With r2SCAN, we obtain for monoclinic Sr3Sm2PuN6 in C2/m an electron mass (at 2° from [101]) of 3.6 m_e, an electron mass (along [10−1]) of 6.7 m_e and an electron mass (along b) of 8.5 m_e.
With r2SCAN + SOC, we obtain for electrons in ordered Hf0.5Zr0.5O2 in P-1 a Seebeck coefficient at 600 K (doping 1e+18 per cm³) of -691 μV/K, a Seebeck coefficient at 600 K (doping 1e+19 per cm³) of -493 μV/K, a Seebeck coefficient at 600 K (doping 1e+20 per cm³) of -298 μV/K and a Seebeck coefficient at 600 K (doping 1e+21 per cm³) of -126 μV/K.
Calculations on Ga4GeSb2Te in I-42m with r2SCAN+rVV10 yield a lattice thermal conductivity along a at 300 K by the Boltzmann equation in r2SCAN of 14.01 W/(m K), a lattice thermal conductivity along b at 300 K by the Boltzmann equation in r2SCAN of 14.01 W/(m K), a lattice thermal conductivity along c at 300 K by the Boltzmann equation in r2SCAN of 12.35 W/(m K), a free path beyond which half of the heat is carried at 300 K by the Boltzmann equation in r2SCAN of 126.0 nm, a mean lattice thermal conductivity with one isotope of each element at 300 K by the Boltzmann equation in r2SCAN of 13.75 W/(m K) and a share of the heat-carrying phonons' scattering that is by four-phonon collisions at 300 K by the Boltzmann equation in r2SCAN of 11.4 %.
Calculations on orthorhombic SrPd3Al5 in Cmcm with r2SCAN yield an interband ε2 (0.5 eV) of 88, an interband ε2 (0.75 eV) of 52, an interband ε2 (1 eV) of 34, an interband ε2 (1.25 eV) of 29, an interband ε2 (1.5 eV) of 21 and an interband ε2 (2 eV) of 9.9.
Calculations on monoclinic Bi4SbS7 in Cm with r2SCAN+rVV10 yield a states at the Fermi level per eV per atom of its element (Bi 6s) of 0.008, a states at the Fermi level per eV per atom of its element (Bi 6p) of 0.54, a states at the Fermi level per eV per atom of its element (Sb 5s) of 0.007, a states at the Fermi level per eV per atom of its element (Sb 5p) of 0.45 and a states at the Fermi level per eV per atom of its element (S 3p) of 0.076.
Calculations on holes in monoclinic SrCaLaSbO6 in Pc with HSE06 + SOC (remark: The holes are so heavy that they may hop rather than move in bands, which the calculation assumes) yield a Seebeck coefficient at 900 K (doping 1e+18 per cm³) of 852 μV/K, a Seebeck coefficient at 900 K (doping 1e+19 per cm³) of 654 μV/K, a Seebeck coefficient at 900 K (doping 1e+20 per cm³) of 456 μV/K and a Seebeck coefficient at 900 K (doping 1e+21 per cm³) of 258 μV/K.
With r2SCAN+rVV10, we obtain for amorphous AlTiHfOx (Al:Ti:Hf = 61:24:15) (remark: a learned potential made the glass) a density of 4.619 g/cm³, a Young's modulus of 148.111 GPa, a mean coordination of the cations of 5.205, a mean bond length of 1.906 Å and a formation energy of -3.319 eV/atom.
Calculations on trigonal IrTeSe in P3m1 with r2SCAN+rVV10 yield a layer strain when freed of -2.4 %, a layer spacing in the crystal of 5.24 Å and a shortest contact between layers of 3.38 Å.
With r2SCAN+rVV10 with HSE06 band edges, we obtain for Fm-3m YSb(100) on F-43m InP(110) (remark: this method failed a lab check: a barrier's change between two metals on one substrate) an electron barrier of 0.45 eV and a hole barrier of 0.94 eV.
With r2SCAN, we obtain for the (103) surface of Mg3InGaSn3Sb8 in P-4 a surface energy of 0.55 J/m².
With r2SCAN, we obtain for orthorhombic K3PuO4 in Cmmm a distance to the next valence band of its spin of 0.00 eV.
With r2SCAN+rVV10, we obtain for cubic GeV4Te8 in F-43m a log moment slope with log volume of 0.45 and a hydrostatic bulk modulus of 48.8 GPa.
With LDA, we obtain for Al2PAs in P-4m2 (+1.2% uniaxial strain along [001]) a volume of 21.3 Å³ per atom.
With PBEsol+DMFT, we obtain for CuBiTiS4 in Imma (on the lattice of CuBiHfS4) a largest lasting moment of a d shell in the paramagnet of 0.055 μB, a largest instantaneous moment of a d shell of 1.467 μB and a mass enhancement of the quasiparticles of 1.092.
With r2SCAN, we obtain for rhombohedral Rb2HfW3O12 in R-3m an energy above hull of 13 meV/atom, a cohesive energy of 6.26 eV/atom, a density of 6.47 g/cm³ and a formation energy with spin-orbit coupling of -2.595 eV/atom.
Calculations on amorphous AlPSiOx (Al:P:Si = 54:23:23) with r2SCAN with HSE06's shift (remark: a learned potential made the glass) yield a calculated Tauc gap of 6.650 eV and a refractive index at 633 nm of 1.542.
With r2SCAN, we obtain for tetragonal Ta4Fe3Ru in P4/mmm a site moments (Ta) of -0.21 μB and a site moments (Ru) of 0.10 μB.
Calculations on triclinic Li2Sr2Si5O13 in P-1 with DD-r2SCANH with spin-orbit coupling yield an excess of the least direct gap over the band gap by DD-r2SCANH of 0.00 eV.
With r2SCAN+U, we obtain for RbNa2CeCl6 in R3 an energy above hull of 40 meV/atom and a density of 2.69 g/cm³.
With r2SCAN, we obtain for monoclinic Ni2Cu5 in C2/c a calculated band gap of 0.00 eV.
Calculations on cubic Ti3AuO in Pm-3m with r2SCAN yield a formation energy of -1.42 eV per atom.
With r2SCAN+rVV10, we obtain for monoclinic In3SnS6 in P2_1/m a states at the Fermi level per eV per atom of its element (In 5s) of 0.011, a states at the Fermi level per eV per atom of its element (In 5p) of 0.012, a states at the Fermi level per eV per atom of its element (Sn 5s) of 0.21, a states at the Fermi level per eV per atom of its element (Sn 5p) of 0.043 and a states at the Fermi level per eV per atom of its element (S 3p) of 0.087.
Calculations on electrons in antifluorite Na2O with HSE06 + SOC yield a Seebeck coefficient at 300 K (doping 1e+18 per cm³) of -368 μV/K, a Seebeck coefficient at 300 K (doping 1e+19 per cm³) of -181 μV/K and a Seebeck coefficient at 300 K (doping 1e+20 per cm³) of -53 μV/K.
Calculations on tetragonal Au2CdAt4 in I-42m with HSE06 yield a calculated band gap of 0.87 eV.